DFT results

## AsGa$_{2}$N (P-4m2)
r²SCAN results
unit cell volume (Z = 1): 65.76 Å³

## PbBi4Si5O18 (Pm)
r2SCANh results
unit-cell volume: 404.3 Å³
number of atoms in the cell: 28

## S$_{5}$SeW$_{3}$ (Cm)
PET-OMAD-S+D3(BJ) (machine-learned potential) results
conventional cell volume: 303.8 Å³
number of atoms in the cell: 18

## AgAl$_{4}$Zn$_{7}$ (P-3m1)
r²SCAN results
conventional cell volume: 182.5 Å³
number of atoms in the cell: 12